Computed values

[r2SCAN] PrCoGe3 (I4mm): occupation n_5d per Pr atom = 2.3, occupied Pr 5d band center relative to the Fermi level = -3.25 eV, occupation n_3d per Co atom = 8.0, occupied Co 3d band center relative to the Fermi level = -1.94 eV, occupation n_4s per Ge atom = 1.4, occupied Ge 4s band center relative to the Fermi level = -8.71 eV
[r2SCAN+rVV10] Ruddlesden–Popper Cs2SnI2Cl2: mean Bader basin volume V_Bader of Cs = 40.1 Å³, mean Bader basin volume V_Bader of Sn = 22.1 Å³, mean Bader basin volume V_Bader of I = 59.0 Å³, mean Bader basin volume V_Bader of Cl = 32.1 Å³
[r2SCAN] ErCo3B2 (P6/mmm): G-modulus = 143 GPa, E-modulus = 351 GPa, Poisson's ratio (μ) = 0.23, crystallographic density Dx = 9.59 g/cm3, modulus of hydrostatic compression = 216 GPa, universal elastic anisotropy index = 0.09
[r2SCAN+rVV10] MgHg2Cd2Te5 (I-4m2), at 300 K: phononic part of the thermal conductivity = 0.68 W/m·K, κL (isotopically pure) = 0.69 W/m·K, κph with boundary scattering for 100 nm grains = 0.56 W/m·K, phonon thermal diffusivity = 0.58 mm²/s, ρc_v = 1.17 MJ/(m³ K), heat-capacity-weighted anharmonic linewidth (% of frequency) = 5.8
[r2SCAN] HfCoZn (Cmcm): volume per atom = 15 A^3/atom
[a learned potential] melt-quenched amorphous Si24.3Y10.9O64.9: dens. = 3.118 g/cm3, atomic number density = 69.883 atoms/nm³, average cation coordination = 4.732
[r2SCAN] Cu2Au3Ge (P4/mmm): formation energy from the elements = 0.1 eV per atom
[r2SCAN+SOC] zirconium monotelluride (P6_3mc) (remark: doubtful: the gap is so narrow that the bands may be crossed or inverted): calculated minimum vertical band gap = 0.106 eV